First-principles data

According to r2SCAN+rVV10 with HSE06 band edges, WS2/MoS2 bilayer has a CBM of WS2 relative to MoS2 of 0.358 eV.
At the r2SCAN+rVV10 with HSE06 band edges level, CdCl2 on ZrSeS shows a CBM of CdCl2 relative to ZrSeS of 1.36 eV.
At the r2SCAN+rVV10 with HSE06 band edges level, MgI2 on WTeSe shows a CBM of MgI2 relative to WTeSe of 1.39 eV.
At the r2SCAN+rVV10 with HSE06 band edges level, CH/HfSe2 bilayer (remark: unreliable, as it has next to no gap) shows a CBM of CH relative to HfSe2 of 3.56 eV.